LaBiO2Te (I4mm) / HSE06 + spin-orbit coupling / intrinsic conductivity normalised by the relaxation time τ at 600 K: 0.00064 ×10¹⁸ per Ω m s / intrinsic conductivity normalised by the relaxation time τ at 900 K: 0.029 ×10¹⁸ per Ω m s
Ge4SiS6 (#9) / r2SCAN + spin-orbit coupling / intrinsic electrical conductivity in the most conductive direction divided by the relaxation time at 900 K: 0.00033 ×10¹⁸ per Ω m s / undoped conductivity-to-relaxation-time ratio in the second most conductive principal direction at 900 K: 0.00016 ×10¹⁸ per Ω m s / smallest principal value of intrinsic σ/τ at 900 K: 0.00013 ×10¹⁸ per Ω m s
3R-WSe2 (R3m) / r2SCAN + spin-orbit coupling (remark: The undoped crystal's own electrons and holes change the coefficient by 10 μV/K or more up to 10¹⁸ per cm³ at 900 K, and the second set's often at heavier doping and lower temperature too. Those values hang on the gap, and on giving electrons and holes the same relaxation time. r2SCAN usually makes a gap too narrow. HSE06 gives these bands a gap of 1.36 eV) / intrinsic conductivity normalised by the relaxation time τ at 600 K: 0.00030 ×10¹⁸ per Ω m s / intrinsic conductivity normalised by the relaxation time τ at 900 K: 0.017 ×10¹⁸ per Ω m s
Ag2SnTe2S (#36) / r2SCAN + spin-orbit coupling (remark: The undoped crystal's own electrons and holes change the coefficient by 10 μV/K or more up to 10¹⁹ per cm³ at 300 K, up to 10²⁰ at 600 K and up to 10²⁰ at 900 K, and the second set's often at heavier doping and lower temperature too. Those values, of which some even have their sign reversed, hang on the gap, and on giving electrons and holes the same relaxation time. r2SCAN usually makes a gap too narrow. HSE06 gives these bands a gap of 0.52 eV) / intrinsic conductivity normalised by the relaxation time τ at 300 K: 0.12 ×10¹⁸ per Ω m s / intrinsic conductivity normalised by the relaxation time τ at 600 K: 0.91 ×10¹⁸ per Ω m s / intrinsic conductivity normalised by the relaxation time τ at 900 K: 2.0 ×10¹⁸ per Ω m s
CdIn4As4S (#160) / HSE06 + spin-orbit coupling / a-axis electrical conductivity per relaxation time σ/τ of the undoped material at 300 K: 0.00057 ×10¹⁸ per Ω m s / a-axis electrical conductivity per relaxation time σ/τ of the undoped material at 600 K: 0.061 ×10¹⁸ per Ω m s / a-axis electrical conductivity per relaxation time σ/τ of the undoped material at 900 K: 0.35 ×10¹⁸ per Ω m s / undoped conductivity σ along lattice vector c divided by scattering time τ at 300 K: 0.00035 ×10¹⁸ per Ω m s / undoped conductivity σ along lattice vector c divided by scattering time τ at 600 K: 0.041 ×10¹⁸ per Ω m s / undoped conductivity σ along lattice vector c divided by scattering time τ at 900 K: 0.25 ×10¹⁸ per Ω m s
AgCu2PSe4 (#121) / r2SCAN + spin-orbit coupling (remark: The undoped crystal's own electrons and holes change the coefficient by 10 μV/K or more up to 10¹⁸ per cm³ at 600 K and up to 10¹⁹ at 900 K, and the second set's often at heavier doping and lower temperature too. Those values, of which some even have their sign reversed, hang on the gap, and on giving electrons and holes the same relaxation time. r2SCAN usually makes a gap too narrow. HSE06 gives these bands a gap of 1.22 eV) / a-axis electrical conductivity per relaxation time σ/τ of the undoped material at 300 K: 5e-05 ×10¹⁸ per Ω m s / a-axis electrical conductivity per relaxation time σ/τ of the undoped material at 600 K: 0.025 ×10¹⁸ per Ω m s / a-axis electrical conductivity per relaxation time σ/τ of the undoped material at 900 K: 0.26 ×10¹⁸ per Ω m s / undoped conductivity σ along lattice vector c divided by scattering time τ at 300 K: 6.6e-05 ×10¹⁸ per Ω m s / undoped conductivity σ along lattice vector c divided by scattering time τ at 600 K: 0.030 ×10¹⁸ per Ω m s / undoped conductivity σ along lattice vector c divided by scattering time τ at 900 K: 0.27 ×10¹⁸ per Ω m s
LaAsTe (#62) / HSE06 + spin-orbit coupling / undoped conductivity σ along lattice vector c divided by scattering time τ at 300 K: 0.00081 ×10¹⁸ per Ω m s / undoped conductivity σ along lattice vector c divided by scattering time τ at 600 K: 0.089 ×10¹⁸ per Ω m s / undoped conductivity σ along lattice vector c divided by scattering time τ at 900 K: 0.52 ×10¹⁸ per Ω m s
GaGeS (#166) / r2SCAN + spin-orbit coupling (remark: The undoped crystal's own electrons and holes change the coefficient by 10 μV/K or more up to 10¹⁸ per cm³ at 600 K and up to 10¹⁹ at 900 K, and the second set's often at heavier doping and lower temperature too. Those values, of which some even have their sign reversed, hang on the gap, and on giving electrons and holes the same relaxation time. r2SCAN usually makes a gap too narrow. HSE06 gives these bands a gap of 0.67 eV) / a-axis electrical conductivity per relaxation time σ/τ of the undoped material at 300 K: 0.0028 ×10¹⁸ per Ω m s / a-axis electrical conductivity per relaxation time σ/τ of the undoped material at 600 K: 0.15 ×10¹⁸ per Ω m s / a-axis electrical conductivity per relaxation time σ/τ of the undoped material at 900 K: 0.73 ×10¹⁸ per Ω m s / undoped conductivity σ along lattice vector c divided by scattering time τ at 300 K: 0.0014 ×10¹⁸ per Ω m s / undoped conductivity σ along lattice vector c divided by scattering time τ at 600 K: 0.075 ×10¹⁸ per Ω m s / undoped conductivity σ along lattice vector c divided by scattering time τ at 900 K: 0.32 ×10¹⁸ per Ω m s